Computed values

Crystal & Space group & Method & Colour CIELAB (L*) & Colour CIELAB (a*) & Colour CIELAB (b*) & Colour CIELAB (C*) \\
\hline
Sc-Ru-Zn compound Sc$_{4}$Ru$_{2}$Zn & R$\bar{3}$m, No. 166 & r²SCAN & 79 & 1 & 5 & 5 \\
Y$_{6}$Ge$_{2}$Se$_{3}$S & C2/m, No. 12 & r²SCAN & 63 & 0.00 & 3 & 3 \\
Sr5Zn4 & C2/m & r²SCAN & 85 & -1 & 10 & 10 \\
Y-Sc-Ni compound YSc$_{2}$Ni & Immm, No. 71 & r²SCAN & 74 & 0.00 & -1 & 1 \\
Ca-Pt-Zn compound CaPt$_{2}$Zn$_{3}$ & P6/mmm, No. 191 & r²SCAN & 83 & 5 & 17 & 17 \\
Pd2NiSi & Cmcm & r²SCAN & 79 & 0.00 & 6 & 6 \\
palladium thallium arsenide (Pd$_{5}$TlAs) & P4/mmm, No. 123 & r²SCAN & 84 & -3 & 8 & 8 \\
Ca$_{2}$C$_{2}$H & C2/c, No. 15 & r²SCAN & 44 & -8 & 7 & 10 \\
cobalt nickel indium nitride (Co$_{2}$NiInN) & P4/mmm, No. 123 & r²SCAN & 72 & -1 & 5 & 5 \\
Ba-Cu-Bi compound BaCuBi & P6$_{3}$/mmc, No. 194 & r2SCAN+rVV10 & 75 & -1 & 15 & 15 \\
NbV8Mo3 & P3m1 & r²SCAN & 83 & -1 & 1 & 2 \\
Sc-Mg-Zr-Rh compound Sc$_{2}$MgZrRh$_{4}$ & R$\bar{3}$m, No. 166 & r²SCAN & 71 & 8 & 8 & 12 \\
magnesium silicide (MgSi) & P2$_{1}$/m, No. 11 & r²SCAN & 75 & 4 & -9 & 10 \\
Lu-Pd-In compound LuPdIn & P$\bar{6}$2m, No. 189 & r²SCAN & 77 & -1 & 2 & 2 \\
rhodium tantalum germanide (Rh$_{2}$TaGe) & Cmcm, No. 63 & r²SCAN & 77 & 0.00 & -2 & 2 \\
Ca-Ag-Bi compound Ca$_{6}$Ag$_{5}$Bi & Immm, No. 71 & r²SCAN & 79 & 1 & 2 & 2 \\